DFT results

Rb2CdZnF6 (Fm-3m) by PET-MAD-S 1.6 (machine-learned potential) → cell volume V 614.4 Å³, number of formula units Z 4, volume per atom 15.36 Å³
Zr32O9N27 (R-3m) by r²SCAN → cell volume (hexagonal axes, Z = 3) 2491 Å³
TlNbOF4 (P21/c) by r2SCAN+rVV10 → volume of the unit cell 444.4 Å³, number of formula units Z 4, volume per atom 15.87 Å³
GaAl4P4As (R3m) by GGA-PBEsol → cell volume V (hexagonal axes, 30 atoms) 625.6 Å³
ZrNbZn2 (Amm2) by GGA-PBE → unit cell volume 142.0 Å³, number of atoms in the cell 8, volume per atom 17.75 Å³
Y2Sc2InN5 (Imm2) by MACE-MPA-0 (machine-learned potential) → unit cell volume (20 atoms) 262.2 Å³
NbNiSi (P42/mmc) by GGA-PBE → cell volume V (Z = 2) 94.04 Å³, volume per atom 15.67 Å³
ordered RuSi0.5Ge0.5 (P3m1) by PET-OMAD-S (machine-learned potential) → cell volume V 154.6 Å³, number of atoms in the cell 12